Simulation summary

According to r²SCAN, chalcopyrite AGS has a bulk over shear modulus of 3.38, a longitudinal sound speed of 4.52 km/s, a transverse sound speed of 2.08 km/s, a mean sound speed of 2.35 km/s, a Debye temperature of 251 K and a minimum lattice thermal conductivity of 0.63 W/(m K). Experimentally, it has a Debye temperature of 255 K (T → 0 K). At the r2SCAN with independent particles and HSE06's gap level, orthorhombic calcium gold oxide CaAuO₂ (Cmce) shows a spread of the onset of absorption between polarisations of 0.15 eV, an electronic permittivity by independent particles of 6.31, a limiting solar efficiency of a film 30 nm thick of 6.1 % and an absorption coefficient at 589 nm of 0.00 per μm.